First-principles data

Ge₂SnSiO₈ in Pmmm, no. 47, +2% [001] uniaxial strain | DFT (PBEsol) | hole mass (harmonic mean over directions): 1.510 m_e | energy relative to the unstrained cell: 4.761 meV/atom | uniaxial stress, positive in tension: 7.932 GPa
Ga₂Cd₂S₅ in P3̄m1, no. 164 | BEEF-vdW (remark: doubtful) | hole mass (harmonic mean over directions): 0.910 m_e
VNa₂KSe₄ in I4̄2m, no. 121 | BEEF-vdW | hole mass (harmonic mean over directions): 1.101 m_e
C₁₀H₄F₂O₂S in Pnma, no. 62, under 3 GPa pressure | DFT-LDA | hole mass (harmonic mean over directions): 5.028 m_e
NiPtO4 in P-3m1, 2 + 2 superlattice | EV93 | hole mass (harmonic mean over directions): 2.467 m_e
Sr2SiGeH12 in R-3m, +2.4% biaxial strain in the (0001) plane, other dimensions held | HSE06 hybrid DFT (remark: doubtful) | hole mass (harmonic mean over directions): 0.728 m_e
TiCdAg₂S₂Se₂ in Fmm2, no. 42 | DFT (PBEsol) | hole mass (harmonic mean over directions): 0.793 m_e
C₆H₄BCl₃N₂Se in C2/m, no. 12, under 6 GPa pressure | DFT-LDA | hole mass (harmonic mean over directions): 1.283 m_e
TaRbOBr₄ in C2, no. 5 | r2SCAN+D3(BJ) (remark: doubtful) | hole mass (harmonic mean over directions): 1.644 m_e
demicheleite-(Br) (BiSBr) | r2SCAN+D3(BJ) | hole mass (harmonic mean over directions): 0.930 m_e
HfAg₃NaTe₄ in P4̄3m, no. 215, +2.4% [001] uniaxial strain | DFT-LDA | hole mass (harmonic mean over directions): 0.528 m_e
ordered InTe₀.₅Se₀.₅ in P3̄m1, no. 164 | r2SCAN+rVV10 | hole mass (harmonic mean over directions): 0.196 m_e
Ba₂Si₃O₈ in P2₁, no. 4, +0.75% (001) biaxial strain | TASK (remark: doubtful) | hole mass (harmonic mean over directions): 6.497 m_e
Mo₃Se₅Te in Cm, no. 8 | GFN1-xTB (tight binding) (remark: doubtful: it relaxed to a cell whose proportions differ from the given one's by over 8%) | hole mass (harmonic mean over directions): 0.781 m_e
Zn₃Mg₃Se₅Te in P3m1, no. 156 | vdW-DF3-opt1 | hole mass (harmonic mean over directions): 0.308 m_e
SnSr₃Te₄ in Pmm2, no. 25 | DFT (PBEsol) | hole mass (harmonic mean over directions): 0.305 m_e
Al₂CuLiTe₄ in I4̄, no. 82 | r2SCAN meta-GGA | hole mass (harmonic mean over directions): 0.449 m_e
Li3YAs2 in P-3m1 | r2SCAN+SOC | hole mass (harmonic mean over directions): 0.274 m_e
C₂HgN₂O₂ in C2/m, no. 12 | rev-vdW-DF2 | hole mass (harmonic mean over directions): 1.687 m_e
Mg₂NaCsAs₂ in P4mm, no. 99 | WC | hole mass (harmonic mean over directions): 0.576 m_e
TaBa₂RbO₅ in Immm, no. 71 | r2SCAN+D3(BJ) (remark: doubtful) | hole mass (harmonic mean over directions): 3.195 m_e
Hf₃Ba₄O₁₀ in I4/mmm, no. 139, -1% [001] uniaxial strain | r2SCAN meta-GGA (remark: doubtful) | hole mass (harmonic mean over directions): 1.470 m_e
C₄H₅N₂O₃P in P2₁/c, no. 14, under 2 GPa pressure | rVV10 (remark: doubtful) | hole mass (harmonic mean over directions): 2.235 m_e
K2SI3Br3 in Fmm2, +2.4% biaxial strain in the (001) plane | HSE06 hybrid DFT (remark: doubtful) | hole mass (harmonic mean over directions): 0.857 m_e